DFT results

Sn$_8$Ag$_2$Ir (P$\bar{1}$) by DFT-r2SCAN → plasma frequency 3.66 eV, Fermi velocity v$_F$ (rms) 5.76 ×10⁵ m/s, resistivity–mean free path product (ρλ) 22.7 ×10⁻¹⁶ Ω m², lowest Drude plasma frequency 2.94 eV, maximum Drude plasma frequency 4.26 eV, best-axis ρλ 17.5 ×10⁻¹⁶ Ω m²
AgPt$_2$Nb (P4/mmm) by DFT-PBEsol → lowest ω$_{opt}$(Γ) (< 0 if imaginary) 95.74 cm^-1
TiHfCN (R3m) by DFT-r2SCAN → optical absorption per unit volume of a small spherical particle in water between 400 and 700 nm 16 μm²/μm³, optical absorption per unit volume of a small spherical particle in water between 700 and 1350 nm 15 μm²/μm³
ordered Sr$_{0.5}$Ca$_{0.5}$Cu$_2$ (Immm) by DFT-r2SCAN → computed band gap 0.0 eV
C$_{10}$H$_{14}$CoN$_8$O$_2$ (P$\bar{1}$) by r2SCAN+rVV10 → valence-band separation E$_{v1}$ − E$_{v2}$ within the VBM spin channel 0.06 eV
bromellite (BeO), $\mathrm{C_{O}}$ defect, in the growth that favours it most by r2SCAN with HSE06 band edges → formation energy in the +3 charge state with the Fermi level at the valence band maximum -1.75 eV, formation energy in the +1 charge state with the Fermi level at the valence band maximum 2.14 eV, formation energy in the 0 charge state with the Fermi level at the valence band maximum 5.25 eV, formation energy in the -1 charge state with the Fermi level at the valence band maximum 9.61 eV, formation energy in the -2 charge state with the Fermi level at the valence band maximum 14.76 eV
Ga$_2$CuZr$_2$ (P4/mbm) by DFT-r2SCAN → interband contribution to ε$_2$ at 3 eV 13, interband contribution to ε$_2$ at 5 eV 8.8
GaCo$_4$Mn$_2$Ge (R$\bar{3}$m) by DFT-r2SCAN → Re(ε) at 633 nm 13, ε″(633 nm) 14